First-principles data

r2SCAN meta-GGA predicts that Ru4Al3B2 (P4/mmm) has an unscreened Drude plasma frequency ħω_p of 3.36 eV, a minimum Drude plasma frequency over polarization directions of 2.83 eV, an α_s (opaque sample) of 52 %, a daylight transmittance of a 10 nm film of 30 % and an interband ε_2 averaged over 800–2500 nm of 19.

r2SCAN+U predicts that LiFeHP2O7 (P-1) has a theoretical E_g^dir of 3.62 eV.